First-principles data

With r2SCAN meta-GGA, we obtain for TiNiSi-type GePtTi ([001]–[100] shear strain: +3%) (remark: doubtful: the average over energy may be far from the value at the Fermi level itself, and can even change the other way) a density of states within about 0.4 eV of the Fermi level of 0.404 states/eV per atom.
Calculations on Cd4ZnSe5 (space group R3m) with r²SCAN+rVV10 yield an energy above hull of 18 meV/atom, a cohesive energy of 2.78 eV/atom and a density of 5.56 g/cm³.